h-boron nitride (P63/mmc, No. 194), complex formed by Mg substituting for B and C substituting for N (Mg_B–C_N) | DFT-HSE06 (remark: C_N–Mg_B(-2) has rearranged away from the named sites; shallow levels aren't counted) | lowest charge at which the defect is stable -2 e
monoclinic gallium oxide, complex formed by H in an interstitial position and Li substituting for Ga (H_i–Li_Ga) | DFT-HSE06 (remark: shallow levels aren't counted) | lowest charge at which the defect is stable -1 e
alpha-alumina (R-3c, No. 167), complex formed by Y substituting for Al and N substituting for O (Y_Al–N_O) | DFT-HSE06 (remark: shallow levels aren't counted) | lowest charge at which the defect is stable -1 e
zinc-blende SiGe, complex formed by a Ge vacancy defect and B substituting for Ge (Vac_Ge–B_Ge), chemically ordered alloy | DFT-HSE06 (remark: B_Ge–v_Ge(-2) can rearrange into a lower defect; shallow levels aren't counted) | lowest charge at which the defect is stable -2 e
fluorite calcium fluoride, complex formed by a F vacancy defect and La substituting for Ca (Vac_F–La_Ca) | DFT-HSE06 (remark: shallow levels aren't counted) | lowest charge at which the defect is stable -2 e
m-hafnium oxide, complex formed by F in an interstitial position and Al substituting for Hf (F_i–Al_Hf) | DFT-HSE06 (remark: Al_Hf–F_i can rearrange into a lower defect; shallow levels aren't counted) | lowest charge at which the defect is stable -2 e
monoclinic zirconia, complex formed by Cl substituting for O and Ca substituting for Zr (Cl_O–Ca_Zr) | DFT-HSE06 (remark: shallow levels aren't counted) | lowest charge at which the defect is stable -2 e
wurtzite ZnO (P63mc), N on O's site next to S on O's site | DFT-HSE06 (remark: N_O–S_O can rearrange into a lower defect; shallow levels aren't counted) | lowest charge at which the defect is stable -1 e
CdTe (cadmium telluride), complex formed by a Cd vacancy defect and P substituting for Te (Vac_Cd–P_Te) | DFT-HSE06 (remark: P_Te–v_Cd can rearrange into a lower defect; shallow levels aren't counted) | lowest charge at which the defect is stable -2 e
alpha-quartz SiO2 (P3221), Hf on Si's site next to Mg on Si's site | DFT-HSE06 (remark: shallow levels aren't counted) | lowest charge at which the defect is stable -2 e
hafnon (hafnium silicate), complex formed by Si on the Hf site and Al substituting for Si (Si_Hf–Al_Si) | DFT-HSE06 (remark: Al_Si–Si_Hf can rearrange into a lower defect; shallow levels aren't counted) | lowest charge at which the defect is stable -3 e